formula & space group & case & theory & remark & electronic heat capacity coefficient [mJ/(mol K²)] \\
\hline
IrFeTi2 & Fm-3m & (1 1 0)-oriented surface, 4.3 Å film & PBEsol+DMFT & - & 12.832 \\
Ni2CoCuIn2 & P3m1 & -3% biaxial strain in the (0001) plane & PBEsol+DMFT & - & 16.602 \\
NiTiGe & Pnma & - & PBEsol+DMFT & - & 0.963 \\
CoReSi & P-62m & - & PBEsol+DMFT & - & 6.498 \\
AuPdO2 & R-3m & on the lattice of PdGaO2 & PBEsol+DMFT & doubtful: the result may have an error that comes from the set-up or the analysis & 7.096 \\
Fe3Pt & Pmmn & - & PBEsol+DMFT & - & 40.20 \\
HfCoGe & Pnma & -1.2% biaxial strain in the (001) plane & PBEsol+DMFT & - & 6.627 \\
GaMoNbSc & P4mm & - & PBEsol+DMFT & - & 6.884 \\
L12 Ir3Ti & - & -1% biaxial strain in the (001) plane & PBEsol+DMFT & - & 6.416 \\
Sc4RhCu3 & P4/mmm & - & PBEsol+DMFT & - & 13.760 \\
SnCo2Sc & Fm-3m & - & PBEsol+DMFT & - & 37.544 \\
MoAs2 & Cmc21 & - & PBEsol+DMFT & - & 1.710 \\
PdMn2Hf3 & P4/mmm & - & PBEsol+DMFT & - & 11.574 \\
Co2CaSiSb & I4mm & - & PBEsol+DMFT & - & 11.525 \\
TiTaWGa & F-43m & - & PBEsol+DMFT & - & 1.096 \\
Rh2KP2 & I4/mmm & - & PBEsol+DMFT & - & 3.565 \\
RuZrSi4C6 & Pmm2 & - & PBEsol+DMFT & - & 5.06 \\
MoHf7 & P4/mmm & - & PBEsol+DMFT & - & 30.952 \\
Ni2Ta3 & I4/mmm & - & PBEsol+DMFT & - & 9.215 \\
Nb3C2 & R-3c & (0001)-oriented surface, 7.5 Å film & PBEsol+DMFT & - & 10.105 \\
Ga2NbTa2 & P4/mbm & - & PBEsol+DMFT & - & 4.350 \\
NbCu5 & Cmmm & - & PBEsol+DMFT & - & 5.880 \\
InCo3Mg2 & Cmmm & on the lattice of Mg2Rh3In & PBEsol+DMFT & - & 31.296 \\
HfTa2Co4Ge2Si2 & Immm & - & PBEsol+DMFT & - & 12.35 \\